Calculated properties

Ba₄Zn₆TlCdSn₈ in #121 by PET-OMat-S (machine-learned potential) -> shear modulus (Hill average) 17.75 GPa, Young's modulus (Hill average) 46.39 GPa, elastic constant C11 64.30 GPa, elastic constant C12 25.40 GPa, elastic constant C13 29.62 GPa, elastic constant C33 62.25 GPa
ordered Ba₀.₅Sr₀.₅F in #166 by DFT-LDA -> shear modulus (Hill average) 17.88 GPa, Young's modulus (Hill average) 48.00 GPa, elastic constant C11 80.69 GPa, elastic constant C12 40.14 GPa, elastic constant C13 34.37 GPa, elastic constant C33 77.32 GPa
GaAl₂As₂Sb in #44 by PET-OMat-S (machine-learned potential) -> shear modulus (Hill average) 35.46 GPa, Young's modulus (Hill average) 88.36 GPa, Poisson's ratio (Hill average) 0.246, Vickers hardness (empirical estimate) 5.354 GPa, longitudinal speed of sound in a polycrystal 4.964 km/s, transverse speed of sound in a polycrystal 2.881 km/s
CdSr₃CaO₅ in #8 by SevenNet-l3i5 (machine-learned potential) -> shear modulus (Hill average) 46.13 GPa, Young's modulus (Hill average) 117.5 GPa, highest zone-centre vibration of the computed cell 436.3 cm⁻¹, energy of mixing from CdSr4O5 and CdCa4O5 in the C2/m structure 13.65 meV/atom, Poisson's ratio (Hill average) 0.274, longitudinal speed of sound in a polycrystal 5.396 km/s